Simulation summary

According to r²SCAN+rVV10, an orthorhombic RuGa<sub>2</sub>(001)/cubic SrF<sub>2</sub>(111) stack has a work of separation (WoS) of 0.441 J/m^2, a shortest interatomic distance across the interface of 2.50 Å and an interfacial dipole of 0.956 eV.

According to r²SCAN+rVV10, tungsten oxytetrabromide (WOBr<sub>4</sub>) (#79) (temp. 600 K) has a lattice thermal conductivity κ<sub>L</sub> of 1.3 W/(m·K), an isotope-pure lattice thermal conductivity (LTC) of 1.3 W/(m·K), a lattice thermal conductivity including grain-boundary scattering (100 nm grains) of 1.2 W/(m·K), a lattice thermal diffusivity of 0.83 mm²/s, an isochoric volumetric heat capacity of 1.54 MJ/(m³ K) and a C<sub>v</sub>-weighted anharmonic phonon linewidth as % of frequency of 5.0.

According to r²SCAN+rVV10 with HSE06 band edges, an oxygen vacancy in LaBiOSe<sub>2</sub> (#129) (at the chemical potential limit most favorable to the defect) (remark: further charges may be stable; By its imaginary polar vibration the perfect crystal would distort at 0 K, and these numbers are for the undistorted form) has a formation energy ΔE<sub>f</sub> with the Fermi level at the center of the bandgap of -0.30 eV.

At the HSE06 + spin-orbit coupling level, SrIn (#43) shows a Seebeck coefficient at zero doping and 300 K with 1/τ(E) ∝ DOS(E) of -31 uV/K, a Seebeck coefficient at zero doping and 600 K with 1/τ(E) ∝ DOS(E) of -57 uV/K and a Seebeck coefficient at zero doping and 900 K with 1/τ(E) ∝ DOS(E) of -64 uV/K.

According to hybrid DFT (HSE06), Ag2ZnSnTe4 (I-4) has a theoretical minimum vertical gap between the valence and conduction bands of 0.88 eV.

According to r²SCAN+U, thallium cobaltinitrite (Tl<sub>3</sub>Co(NO<sub>2</sub>)<sub>6</sub>) (#202) has a constant-volume specific heat capacity at 298 K of 0.393 J g⁻¹ K⁻¹.

At the r²SCAN+rVV10 with HSE06 band edges level, Im-3m W(111) on Pnma Sb2S3(100) (remark: this method failed a lab check: a barrier's change between two metals on one substrate) shows a Schottky barrier to the conduction band of 0.769 eV and a Schottky barrier to the valence band of 1.02 eV.

According to DFT (r2SCAN), Sc<sub>3</sub>WB<sub>7</sub> (#63) has an ε<sub>2</sub>^inter(3 eV) of 14 and an ε<sub>2</sub>^inter(5 eV) of 8.5.

According to hybrid DFT (HSE06), Sr<sub>3</sub>Mn<sub>2</sub>TiO<sub>9</sub> (#164) has a largest sphere-integrated Mn moment magnitude of 2.55 μ_B.

At the SevenNet-l3i5 (machine-learned potential) level, MgCdPb₂N₄ (I4̄, no. 82) shows a lowest optical phonon frequency at Γ (imaginary shown as negative) of 83.44 cm^-1.

At the the study of a defect (r²SCAN+rVV10, against HSE06's band edges) level, interstitial hydrogen in Se<sub>48</sub>S<sub>7</sub> (#5) shows a ΔH<sub>f</sub> of the defect at E<sub>F</sub> = E<sub>VBM</sub> + E<sub>g</sub>/2 in its most favorable growth limit of 1.25 eV.

At the r²SCAN + spin-orbit coupling level, ZrFe<sub>4</sub>B<sub>2</sub> (#136) shows a spin magnetization of 1.29 T.

At the hybrid DFT (HSE06) level, Na<sub>2</sub>LuMoO<sub>4</sub>(PO<sub>4</sub>) (#73) shows a theoretical E<sub>gap</sub> of 5.7 eV.

At the rVV10 level, C4Cl6Ge2O4Ru (P21/c) (at 3 GPa) shows a theoretical lowest direct bandgap of 2.929 eV.

At the r²SCAN and r²SCAN+rVV10 level, Se<sub>2</sub>O<sub>2</sub>F<sub>2</sub> (#5) (remark: signs depend on the cell's orientation) shows an ionic Pockels tensor component r<sub>12</sub>^ion of 15.6 pm/V, an ionic Pockels tensor component r<sub>22</sub>^ion of 11.2 pm/V, an ionic Pockels tensor component r<sub>61</sub>^ion of 5.91 pm/V, an ionic Pockels tensor component r<sub>32</sub>^ion of -5.46 pm/V, an ionic Pockels tensor component r<sub>52</sub>^ion of -3.57 pm/V and an ionic Pockels tensor component r<sub>63</sub>^ion of -3.07 pm/V.

According to r²SCAN + spin-orbit coupling, ordered Cd<sub>0.25</sub>Zn<sub>0.75</sub>Se (#38) has a Seebeck tensor component S<sub>aa</sub> at 900 K without doping of -514 uV/K, a b-axis Seebeck coefficient α<sub>b</sub> (undoped, T = 900 K) of -632 uV/K and a Seebeck tensor component S<sub>cc</sub> at 900 K without doping of -586 uV/K.

According to DFT (r2SCAN), SrMgPd2Si2 (P-3m1) has a formation energy from the elements of -0.7 eV atom⁻¹.

According to DFT (r2SCAN), Ru at infinite dilution in nickel disilicide (NiSi<sub>2</sub>) (#225) (remark: it replaces Ni; with a chemical potential of -1.05 eV for the replaced atom) has an impurity solution energy relative to its pure element of -1.74 eV.

According to DFT (r2SCAN), Na3Sr2PdO6 (C2/m) has a distance between the nearest palladium and oxygen atoms of 2.02 Å, a distance between the nearest sodium and oxygen atoms of 2.30 Å and a distance between the nearest strontium and oxygen atoms of 2.46 Å.

At the DFT (r2SCAN) level, MnAu<sub>3</sub> (#59) shows a formation energy from the elements of -0.2 eV atom⁻¹.

According to DFT (r2SCAN), tin-119 Mössbauer spectra of ordered Zr<sub>2</sub>Sn<sub>0.5</sub>Ge<sub>0.5</sub>C (#187) has a tin isomer shift referenced to SnO<sub>2</sub> or CaSnO<sub>3</sub> of 2.07 mm/s, a Sn quadrupole splitting of 2.65 mm/s, an EFG V<sub>zz</sub> (Sn) of -32.0 ×10²¹ V/m² and an electric field gradient asymmetry η at the tin nucleus of 0.00.

According to r²SCAN with HSE06 band edges, Pt vacancy in Rb2Pt(CN)4 (Imma) has an E<sub>ZPL</sub> (hole capture, initial charge 0) of 2.18 eV and a classical barrier ΔE<sub>b</sub> for non-radiative hole capture in the 0 charge state of 0.00 eV.

According to DFT (r2SCAN), Gd<sub>5</sub>Mg<sub>3</sub> (#123) has a perceptual lightness L* of 79, a CIELAB a* of -1, a yellowness (b*) of 4 and a CIELAB chroma C* of 4.

According to r²SCAN+rVV10, Ag<sub>2</sub>SbBr<sub>6</sub> (#58) has a density of states at the Fermi level with spin-orbit coupling of 0.78 per eV per atom.